Calculated properties

Compound  Space group  Theory  Remark  Result
FeRh4AgGa2  #123  r²SCAN  -  total spin moment 4.81 μB/formula unit
RbPdNiF5  #74  r²SCAN  -  total magnetization 0.00 μB per formula unit
Ca2AuC8  #166  r²SCAN  -  total spin moment 0.00 μB per formula unit
Ba2UNiO6  Fm-3m  DFT-LDA  -  total spin moment per formula unit 2.0 μB
NaCuZrS3  #63  HSE  -  net moment per formula unit 0.00 μB
BaMg6O(PO4)4  R-3m  r²SCAN  -  net magnetic moment 0.00 μB per formula unit
scandium aluminate  #194  r2SCAN+rVV10  -  total magnetization 0.00 μB per formula unit
CaY2As2Br2  #166  GGA-PBE  -  net magnetisation per formula unit 0.00 μB
VOsC2  #62  GGA-PBE  -  net magnetic moment 0.00 μB/formula unit
BiInS2  #11  r2SCAN+rVV10  -  magnetic moment 0.00 μB per formula unit
Rb2LiFeCl6  #225  r2SCAN+U+rVV10  -  net magnetic moment 0.00 μB/formula unit
MnGeO4  #12  HSE  another spin order may be lower  net moment 3.0 μB/formula unit
CdCl2-type nickel chloride  -  r2SCAN-L  -  magnetic moment 2.00 μB per formula unit
Y2Cr2S5  Pna21  r2SCAN+rVV10  -  net moment 0.00 μB/formula unit
barium orthothiophosphate  #164  r2SCAN+rVV10  -  total magnetic moment per formula unit 0.00 μB
Re3C2  #194  r²SCAN  -  net moment per formula unit 0.00 μB
Rb2IrF6  #164  r²SCAN  other calculations of this phase find no net moment  magnetic moment 1.00 μB per formula unit
SrTa4V2O16  #38  r²SCAN  -  total magnetic moment 0.00 μB/formula unit
Fe3Co2Pt  #164  HSE  another spin order may be lower  total magnetic moment 14.45 μB per formula unit
Pd2Rh2Ni  Cm  optPBE-vdW  another spin order may be lower  total magnetic moment 1.22 μB/formula unit
ScZr2P3  #164  r²SCAN  -  magnetic moment per formula unit 0.00 μB
Cu8Al7TiO16  #166  B3LYP  the magnetic order is undecided  total magnetic moment per formula unit 0.00 μB
Cs2U2HfTiTe10  #10  DFT-LDA  another spin order may be lower  total spin moment 3.47 μB per formula unit
BiScGeTe4  R3m  r2SCAN+rVV10  -  magnetic moment 0.00 μB per formula unit
Ni4PdPt  P4/mmm  r²SCAN  -  total magnetization 3.7 μB per formula unit
Sc2CuSi  P21/m  r2SCAN+rVV10  -  net magnetisation per formula unit 0.8 μB
CoRu2Au  P4/mmm  WC  doubtful; another spin order may be lower  total spin moment per formula unit 0.93 μB
Li14Mn2O9  #147  SCAN+rVV10  another spin order may be lower  net moment 10.0 μB/formula unit
Cr2CoAl3  P4/mmm  DFT-LDA  not the ground state  total spin moment 5.18 μB per formula unit
CsYHgSe3  Cmcm  HSEsol  -  net magnetic moment 0.00 μB/formula unit
CoTi2WN5  #2  r²SCAN  -  total spin moment per formula unit 0.00 μB
Mn4Pt2CuAg  C222  HISS  doubtful: the result may have an error that comes from the set-up or the analysis  total spin moment 0.27 μB/formula unit